DFT results

formula, space group, theory, net moment [μB/atom]
ZrTa2Mn9, R-3m, r²SCAN, 0.00